1. CaNiCl4 (space group I4/mcm): MACE-MPA-0 (machine-learned potential) unit cell volume (24 atoms) 562.2 Å³